Computed values

According to DFT (PBEsol), BaCuNiF6 (C2, No. 5) has a unit cell volume (Z = 2) of 273.5 Å³. According to DFT (PBEsol), TaCu3 (Fm-3m, No. 225) has a conventional cell volume (Z = 4) of 207.6 Å³ and a volume per atom of 12.97 Å³. At the PET-OMat-S (machine-learned potential) level, Sb2GaP3 (Immm, No. 71) shows a unit cell volume (12 atoms) of 246.4 Å³. According to CHGNet 0.3.0 (machine-learned potential), Pb2HfTiS6 (Pmm2) (remark: doubtful: it relaxed to a cell whose proportions differ from the given one's by over 8%) has a cell volume V of 247.5 Å³, a number of formula units Z of 1 and a volume per atom of 24.75 Å³. According to r2SCAN+rVV10, CaRhP (P63/mmc) has a cell volume of 115.6 Å³, a number of atoms in the cell of 6 and a volume per atom of 19.26 Å³. According to MACE-MPA-0 (machine-learned potential), KSe8 (I4/mmm, No. 139) has a unit-cell volume (Z = 2) of 647.4 Å³. According to DFT (PBEsol), AgMnS2 (R3m, No. 160) has a unit cell volume (hexagonal axes, 12 atoms) of 192.8 Å³. According to DFT (PBEsol), Hf6MoSi (Pm-3, No. 200) has a volume of the conventional unit cell of 153.5 Å³, a number of formula units Z of 1 and a volume per atom of 19.19 Å³. At the r2SCAN meta-GGA level, K4LaPtSi3 (Pmmn, No. 59) shows a unit cell volume of 704.5 Å³ and a number of formula units Z of 2. According to TM, Ba2SiGeSe6 (C2) has a conventional cell volume of 568.5 Å³ and a number of atoms in the cell of 20. According to SevenNet-l3i5 (machine-learned potential), Li3TaO4 (C2/m, No. 12) has a conventional cell volume (16 atoms) of 154.5 Å³. At the HSE06 hybrid DFT level, In5P2AsBi2 (R3m) shows a cell volume (hexagonal axes) of 928.2 Å³ and a number of formula units Z of 3. According to DFT (PBEsol), BaCuSn (P4/nmm, No. 129) has a cell volume of 165.5 Å³ and a number of atoms in the cell of 6. According to PET-OMat-S (machine-learned potential), WMn2Pt (P4/mmm) has a volume of the conventional unit cell of 54.72 Å³ and a number of atoms in the cell of 4. According to r2SCAN meta-GGA, KCN (Pmmn, No. 59) has a volume of the conventional unit cell (6 atoms) of 135.4 Å³ and a volume per atom of 22.57 Å³. At the r2SCAN+U level, Sr2CoIrO6 (P-1, No. 2) shows a unit cell volume of 246.4 Å³ and a number of atoms in the cell of 20.